Calculated properties

crystal & symmetry & system & theory & result \\
\hline
Pd1 S3 Si1 & C2/m, #12 & at 600 K & r2SCAN+rVV10 & phonon frequency at 50% of cumulative κ_lat (grain size 100 nm) 82 cm⁻¹; phonon frequency at 90% of cumulative κ_lat (grain size 100 nm) 196 cm⁻¹ \\
CuNiSn4 & R-3m & - & r²SCAN & minimum optical phonon frequency ω_min at the Γ point (imaginary modes negative) 67.62 cm⁻¹ \\
C24H16F4I2N2 & P-1, #2 & - & r2SCAN+rVV10 & shear modulus 7.3 GPa; Young's modulus E 19.0 GPa; Poisson's ratio (μ) 0.31; crystallographic density D_x 2.09 g/cm³; K 11.8 GPa; Ranganathan–Ostoja-Starzewski anisotropy index 24 \\
Pd8Pt2Zn & C2/m & - & r²SCAN & logarithmic derivative of the magnetic moment with respect to volume 16.8; K 193 GPa \\
ordered Sn0.5Ge1.5C & P3m1, #156 & - & PBEsol & Debye temperature Θ_D from the average sound velocity 381.7 K \\
O1 Se1 Sr1 Zn1 & Pnma, #62 & - & HSE06 & calculated electronic band gap 3.2 eV \\
rutile (TiO2) & - & Ta_i & HSE06 & transition level (4+/5+) above E_v 3.02 eV; transition level (4+/5+) below E_c 0.38 eV \\
C2 Ge1 Zr3 & P63/mmc, #194 & - & r²SCAN & shear modulus 116 GPa; Young's modulus E 284 GPa \\
rhombohedral RbNdO2(10-14) covered by monoclinic SrGa4O7(110) & - & - & r2SCAN+rVV10 & interface separation energy 1.50 J m-2; shortest nearest-neighbor distance across the interface 1.82 angstrom; dipole-induced potential shift at the interface 1.58 eV \\
Ge1 Na1 O5 W1 & C2/c, #15 & - & r2SCAN+U shifted to the HSE06 gap & calculated excess of the optical onset over the energy gap 0.48 eV; absorption threshold for vertical transitions at α = 10 μm⁻¹ 1.68 eV; absorption coefficient at 589 nm from direct transitions 4.2 per μm; ideal PCE at 0.5 μm absorber thickness (direct transitions only) 18.6 % \\
Bi1 Lu1 O2 & R-3m, #166 & at 600 K & r²SCAN & size of cubic forces relative to harmonic forces in per cent for classical thermal motion 27; percentage share of four-phonon interactions in the scattering of heat-conducting phonons 19; coherence contribution to lattice thermal conductivity in percent 8 \\
P2/c InNbO4(010) on C2/c Ta2O5(110), fit 3 & - & - & r2SCAN+rVV10 & interface separation energy 1.23 J m-2; shortest nearest-neighbor distance across the interface 2.03 angstrom; dipole-induced potential shift at the interface 0.102 eV \\